Compound & Space group & Case & Functional & Remark & Result \\
\hline
Sc$_{5}$Rh$_{4}$Pd & P4/mmm & - & r2SCAN meta-GGA & - & real part of the relative permittivity at 633 nm -5.5; imaginary part of the dielectric function at 633 nm 10 \\
MoCrB4 & R3m & - & r2SCAN with the coupling to phonons & - & electronic specific heat coefficient γ calculated with r2SCAN 6.60 mJ/(mol K²) \\
Sr$_{2}$HgPAs & Cmc2$_{1}$ & - & r2SCAN meta-GGA & without LO-TO splitting & highest optical phonon frequency at Γ 240 cm⁻¹ \\
ordered MnAlSi$_{0.25}$Ge$_{0.75}$ & I4mm & - & GGA-PBEsol & - & enthalpy of formation -0.26 eV/atom \\
Cs2KI3 & P-3m1 & - & r2SCAN+rVV10 & - & d$_{NN}$(K–I) 3.56 Å; d$_{NN}$(Cs–I) 3.81 Å \\
TlNiO3 & Pnma & - & r2SCAN+U & - & enthalpy of formation -0.88 eV/atom \\
La3Zn2Ga & P4/mmm & +1.5% biaxial strain in the (100) plane, other dimensions held & r2SCAN meta-GGA & without LO-TO splitting & highest optical phonon frequency at Γ 112 cm⁻¹ \\
TbPdSn & Pnma & - & r2SCAN meta-GGA & - & mean Bader charge on terbium atoms 1.59 e; mean Bader charge on palladium atoms -1.18 e; mean Bader charge on tin atoms -0.41 e \\
La$_{2}$Sc$_{2}$Sn$_{2}$O & I4/mmm & - & r2SCAN meta-GGA & - & enthalpy of formation -1.58 eV/atom \\
MgMnSi & P4/nmm & (100) surface, 3.8 Å film & DFT-LDA & - & WF 4.20 eV \\
La$_{8}$RuIn$_{3}$ & P6$_{3}$mc & - & r2SCAN meta-GGA & - & bare plasma frequency ω$_{pl}$ 1.43 eV; v$_{F}$,rms 2.20 ×10⁵ m/s; resistivity–mean free path product (ρλ) 54.7 ×10⁻¹⁶ Ω m²; ħω_p,min 1.33 eV; largest principal value of ω$_{p}$ 1.61 eV; resistivity scaling figure of merit ρλ for the best axis 40.1 ×10⁻¹⁶ Ω m² \\
orthorhombic perovskite calcium titanate & - & Ti$_\text{Ca}$ defect, defect formation energy minimized over growth conditions & r2SCAN with HSE06 band edges & further charges may be stable; By its imaginary polar vibration the perfect crystal would distort at 0 K, and these numbers are for the undistorted form & defect formation energy with E$_{F}$ halfway between the VBM and CBM -2.26 eV \\
ordered Ta$_{0.5}$Nb$_{0.5}$Te$_{2}$ & P1 & - & r2SCAN+D4 & - & exfoliation energy 23.3 meV/Å² \\
RuOF & P2$_{1}$/c & - & r2SCAN meta-GGA & - & ⟨V$_{Bader}$⟩(Ru) 12.1 Å3; ⟨V$_{Bader}$⟩(O) 10.4 Å3; ⟨V$_{Bader}$⟩(F) 10.5 Å3 \\
Rb$_{2}$Pb(SeO$_{3}$)$_{2}$ & R$\bar{3}$m & - & r2SCAN+SOC & - & VB spin splitting 0.00 meV; coefficient α of the SOC-induced valence-band spin splitting 0.00 eV Å; spin-orbit-induced spin splitting in the conduction band 0.00 meV; conduction-band spin-splitting coefficient α 0.00 eV Å \\
Mo$_{2}$WRu$_{4}$Co & C2/m & 2.5 GPa & r2SCAN meta-GGA & - & unit cell dimension a 7.535 Å; lattice parameter b 7.694 Å; unit-cell edge length c 5.360 Å; ρ 12.56 g/cm^3; avg. NN distance r$_{NN}$ 2.680 Å; min. Ru–1NN distance 2.680 Å \\
Ba$_{2}$Bi$_{2}$O$_{2}$S$_{3}$ & C2/m & 300 K & r2SCAN+rVV10 & - & median group velocity of heat-carrying phonons along the direction of lowest thermal conductivity 1.2 km s⁻¹; median lifetime of heat-carrying phonons along the direction of lowest thermal conductivity 15 ps \\
alpha-lithium aluminum hexahydride & - & - & r2SCAN meta-GGA & - & single-axis rms displacement u$_{rms}$ (Li, 298 K) 0.133 Å; single-axis rms displacement u$_{rms}$ (Al, 298 K) 0.095 Å; single-axis rms displacement u$_{rms}$ (H, 298 K) 0.159 Å \\
Ni5Cu2Zn4 & P-1 & - & r2SCAN meta-GGA & - & mean Bader charge on nickel atoms -0.17 e; mean Bader charge on copper atoms -0.04 e; mean Bader charge on zinc atoms 0.23 e \\
Sr3TcH7 & P63/mmc & - & r2SCAN+SOC & - & VB spin splitting 0.00 meV; coefficient α of the SOC-induced valence-band spin splitting 0.00 eV Å; spin-orbit-induced spin splitting in the conduction band 0.00 meV; conduction-band spin-splitting coefficient α 0.00 eV Å \\
Ba$_{2}$YInSe$_{5}$ & Cmc2$_{1}$ & holes & HSE06+SOC & - & (S²σ/τ)_max at room temperature 4.9 ×10¹⁰ W/(m K² s); (S²σ/τ)_max at T = 600 K 12 ×10¹⁰ W/(m K² s); (S²σ/τ)_max at T = 900 K 17 ×10¹⁰ W/(m K² s) \\
Ag(111) (Fm$\bar{3}$m) on a K$_{2}$Se(111) (Fm$\bar{3}$m) substrate & - & - & r2SCAN+rVV10 & this method failed a lab check: work of separation & work of separation W$_{sep}$ 0.393 J m-2 \\
Ga$_{2}$V$_{5}$S$_{8}$ & P1 & - & r2SCAN meta-GGA & - & ρ 4.02 g/cm^3; energy above the lowest-energy combination of other phases 84 meV per atom; cohesive energy E$_{c}$ 4.60 eV/atom; density of states at the Fermi energy 0.05 per eV per atom \\
LaNiRhSbP & P4/nmm & - & r2SCAN meta-GGA & - & DOS at E$_{F}$ 0.36 per eV per atom \\